First-principles data

At the r2SCAN+rVV10 level, Ni₅PdB₆ in Cm, No. 8 shows a mean density of states in a window of roughly ±0.4 eV centred on E_F of 0.273 states/eV per atom. According to BEEF-vdW, Nb₅Au in P1̄, No. 2 has a mean density of states in a window of roughly ±0.4 eV centred on E_F of 0.963 states/eV per atom. At the DFT-PBEsol level, RuBC in P2₁/m, No. 11 (m/n superlattice, m = 2, n = 2) shows a mean density of states in a window of roughly ±0.4 eV centred on E_F of 0.408 states/eV per atom. According to EV93, the Pb_Fe defect in tetragonal diiron boride in I4/mcm, No. 140 (1 out of 16) has a mean density of states in a window of roughly ±0.4 eV centred on E_F of 0.638 states/eV per atom, a spin polarisation near the Fermi level of -42.17 %, a M_tot per cell of 31 μ_B and a maximum local spin moment of 2.366 μ_B. At the DFT-HSE06 level, Se substituting for O in CaCuO2 in P4/mmm (1 in 16) shows a mean density of states in a window of roughly ±0.4 eV centred on E_F of 0.145 states/eV per atom. At the MS0 level, LaCuSb₂O₇Cl in P4/mmm, No. 123 shows a mean density of states in a window of roughly ±0.4 eV centred on E_F of 0.222 states/eV per atom and a maximum local spin moment of 0.000 μ_B. At the EV93 level, the Caᵢ⁰ defect in Ca₆AgGa₅ in Cmmm, No. 65 (36-atom supercell) shows a mean density of states in a window of roughly ±0.4 eV centred on E_F of 0.501 states/eV per atom. According to r2SCAN+rVV10, the Ga_Si defect (site 1 of 2) in Ti₂SiMoC₄ in P3m1, No. 156 (1 out of 6) has a mean density of states in a window of roughly ±0.4 eV centred on E_F of 0.368 states/eV per atom. According to DFT-r2SCAN, the Na_Mo defect (site 1 of 2) in MoN (molybdenum mononitride) in P6₃/mmc, No. 194 (Na doping level: 2.78%) has a mean density of states in a window of roughly ±0.4 eV centred on E_F of 0.379 states/eV per atom. At the r2SCAN+SOC level, the Hf_Ta⁰ defect in Hf₂TiTaN in P4/mmm, No. 123 (30-atom supercell) shows a mean density of states in a window of roughly ±0.4 eV centred on E_F of 0.686 states/eV per atom. According to DFT (LDA), the Sn_Al defect in In₃AlAsSb₃ in P3m1, No. 156 (1 out of 4) has a mean density of states in a window of roughly ±0.4 eV centred on E_F of 0.111 states/eV per atom. According to DFT (LDA), the Zn_In defect (site 2 of 2) in In₃BiTe₄ in Pmmn, No. 59 (1 out of 12) has a mean density of states in a window of roughly ±0.4 eV centred on E_F of 0.434 states/eV per atom. According to DFT-r2SCAN, the Lu_La defect in La₂Au₃GaAl₄ in C222, No. 21 (1 out of 6) has a mean density of states in a window of roughly ±0.4 eV centred on E_F of 0.403 states/eV per atom. According to DFT-PBEsol, LaY₃Co₄ in Imm2, No. 44 has a mean density of states in a window of roughly ±0.4 eV centred on E_F of 0.727 states/eV per atom, a spin polarisation near the Fermi level of -2.91 %, a Hill shear modulus of 32.20 GPa, a modulus of elasticity (Hill average) of 85.92 GPa, a maximum zone-centre vibrational frequency of the computational cell of 304.9 1/cm and a maximum local spin moment of 0.742 μ_B. At the HSE12s level, Cu₂GeS₃ (copper germanium sulfide) in P31m, No. 157 (with the lattice vectors of Cu₂GeSe₃) (remark: doubtful: a control may not isolate what it is meant to, or may not be quite as described) shows a mean density of states in a window of roughly ±0.4 eV centred on E_F of 0.240 states/eV per atom. At the LAK level, Sc6Bi4SeS in C2 shows a mean density of states in a window of roughly ±0.4 eV centred on E_F of 0.449 states/eV per atom. According to r2SCAN+rVV10, the Ta_Ti defect (site 1 of 2) in Ti₂MoC₃ in Pnma, No. 62 (1 out of 16) has a mean density of states in a window of roughly ±0.4 eV centred on E_F of 0.328 states/eV per atom. According to rev-vdW-DF2, Pt₃SSe₃Te₂ in Cm, No. 8 has a mean density of states in a window of roughly ±0.4 eV centred on E_F of 0.258 states/eV per atom. According to DFT-r2SCAN, Zn substituting for Mg in Sr4Mg3 in Cmmm (1 in 12) has a mean density of states in a window of roughly ±0.4 eV centred on E_F of 1.017 states/eV per atom. According to HSEsol, BaTa₄S₆ in P4/mmm, No. 123 has a mean density of states in a window of roughly ±0.4 eV centred on E_F of 0.194 states/eV per atom. According to PBEsol+SOC, Cu2Sb-type manganese aluminum germanide has a mean density of states in a window of roughly ±0.4 eV centred on E_F of 0.508 states/eV per atom, a maximum local spin moment of 2.107 μ_B and a largest orbital moment magnitude on any atom of 0.024 μ_B. As measured, MnAlGe (P4/nmm) has an ordered moment of 1.7 μB (Cu2Sb type, for Mn, M(I) site). According to DFT-r2SCAN, Y5CS5 in P-1 has a mean density of states in a window of roughly ±0.4 eV centred on E_F of 0.201 states/eV per atom. According to DFT-PBEsol, the Ta_Nb⁰ defect (site 2 of 5) in TaNb₁₄Sn in P4/mmm, No. 123 (32-atom supercell) has a mean density of states in a window of roughly ±0.4 eV centred on E_F of 1.129 states/eV per atom. According to HSE12s, Ni₇Al₃ in C2/m, No. 12 has a mean density of states in a window of roughly ±0.4 eV centred on E_F of 0.412 states/eV per atom.